DFT results

According to Boltzmann equation in PET-MAD (on a structure that the potential relaxed and DFT didn't), ThNF (P4/nmm) (temperature: 300) has a MFP below which phonons contribute 50% of κ$_{lat}$ at 300 K (ML potential, BTE) of 3.3 nm.
According to Boltzmann equation in PET-OMAD (on a structure that the potential relaxed and DFT didn't), CuLi$_{2}$Sb (F-43m) (temperature: 300) has a MFP below which phonons contribute 50% of κ$_{lat}$ at 300 K (ML potential, BTE) of 8.2 nm.
At the Boltzmann equation in PET-OMAD (on a structure that the potential relaxed and DFT didn't) level, PtGeS (Pca2$_{1}$) (temperature: 300) shows a MFP below which phonons contribute 50% of κ$_{lat}$ at 300 K (ML potential, BTE) of 147.9 nm.
At the Boltzmann equation in PET-OMat (on a structure that the potential relaxed and DFT didn't) level, Bi$_{2}$Ca$_{3}$ (P-3m1) (temperature: 300) shows a MFP below which phonons contribute 50% of κ$_{lat}$ at 300 K (ML potential, BTE) of 28.5 nm.
At the Boltzmann equation in PET-OMAD (on a structure that the potential relaxed and DFT didn't) level, TaGa$_{2}$Zn$_{2}$N$_{5}$ (Imm2) (temperature: 300, grain: 20) shows a MFP below which phonons contribute 50% of κ$_{lat}$ at 300 K (ML potential, BTE) of 149.6 nm and a mean phonon thermal conductivity κ$_{ph}$ at 300 K and 20 nm grain size from the Boltzmann transport equation with a machine-learned interatomic potential of 6.9 W m⁻¹ K⁻¹.